First-principles data

Q: What does r²SCAN+SOC give for MgRhCu2 [P4/mmm, No. 123]?
A: The electronic density of states near the Fermi level (within about 0.4 eV) is 0.496 states/eV per atom.

Q: What does r²SCAN give for Nb6VRu5 [Cmmm, No. 65]?
A: The interband contribution to ε_2 at 0.5 eV is 104, the interband contribution to ε_2 at 0.75 eV is 66, the interband contribution to ε_2 at 1 eV is 48, the interband contribution to ε_2 at 1.25 eV is 42, the interband contribution to ε_2 at 1.5 eV is 39 and the interband contribution to ε_2 at 2 eV is 36.

Task: estimate the r²SCAN result for Sr8Zn2Ga [C2/m, No. 12].
Answer: shear modulus 9.3 GPa, E 23.6 GPa, Poisson's coefficient ν 0.27, theoretical density 3.42 g/cm^3, bulk modulus B 17.1 GPa and A_U 0.55

Q: What does HSE06 give for F on O's site in In4Sn3O12 [P1] (site 1a at 0.08 0.59 0.91) (remark: further charges may be stable)?
A: The transition level ε(0/+) measured from the VBM is 2.75 eV and the transition level ε(0/+) measured down from the CBM is 0.00 eV.

Task: estimate the PBEsol result for W3Ti2Si2C7 [R3m, No. 160] (at 1.5 GPa).
Answer: computed electronic band gap 0.00 eV

Task: estimate the r²SCAN result for PtAg [Pm-3m, No. 221].
Answer: average volume per atom 16.2 Å3/atom

Task: estimate the r²SCAN+rVV10 result for ScRh3(100) on top of PbSe(100).
Answer: shortest distance across the interface 2.37 Å

Task: estimate the r²SCAN+rVV10 result for GeSbS [C2/m, No. 12].
Answer: interband contribution to ε_2 at 3 eV 8.5 and interband contribution to ε_2 at 5 eV 12

Q: What does r²SCAN with spin–orbit coupling give for InIrSe3 [C2/m, No. 12]?
A: The valence-band spin splitting Δ_v is 0.00 meV, the VB spin-splitting coefficient α is 0.00 eV Å, the CB spin splitting is 0.00 meV and the conduction-band spin-splitting constant α is 0.00 eV Å.

Q: What does r²SCAN+U give for Ag2CuGaO4 [P2/m, No. 10]?
A: The shear modulus is 45 GPa and the E is 124 GPa.

Task: estimate the SevenNet-l3i5+D3(BJ) (machine-learned potential) result for CdAs2 [I4122, No. 98] ((110)-plane biaxial strain: +2%).
Answer: average volume per atom 25.3 Å3/atom

Q: What does r²SCAN give for EuPt2Si2 [P4/nmm, No. 129]?
A: The C11 is 212 GPa, the C12 is 72.0 GPa, the C13 is 123 GPa, the C33 is 213 GPa, the C44 is 68.7 GPa and the C66 is 11.2 GPa.